Computed values

formula  symmetry  method  result
Ta4Nb2O15  Cm  DFT-r2SCAN  volume of the conventional unit cell (42 atoms) 541.7 Å³
Cs2SrZn2Se3S  Cm  r2SCAN+rVV10  cell volume V (18 atoms) 535.5 Å³; volume per atom 29.75 Å³
NbSn2PtTe2Se6  P-1  r2SCAN+D3(BJ)  cell volume 316.3 Å³; number of formula units Z 1
Sc2GaAlN4  P3m1  LDA+SOC  unit cell volume 97.29 Å³; number of atoms in the cell 8
In4AlP5  Imm2  DFT-r2SCAN  volume of the unit cell 491.9 Å³; number of formula units Z 2
PbSrSn2O6  I-42m  r2SCAN+rVV10  cell volume V 264.8 Å³; number of formula units Z 2; volume per atom 13.24 Å³
LaCuSnS3  P2_1/m  DFT-r2SCAN  unit cell volume 297.2 Å³; number of atoms in the cell 12
TaCu2  I4/mmm  vdW-DF-C09  cell volume V 81.03 Å³; number of formula units Z 2
Sc2GeSiO7  Cm  WC  volume of the unit cell 262.1 Å³; number of atoms in the cell 22
Ni3ZrO5  P3  r2SCAN+U  volume of the unit cell (27 atoms) 283.5 Å³
InAl5  P2/m  MACE-MPA-0 (machine-learned potential)  unit cell volume (6 atoms) 107.9 Å³
YPd2Al  P6_3/mmc  r2SCAN+SOC  conventional cell volume 149.7 Å³; number of formula units Z 2; volume per atom 18.71 Å³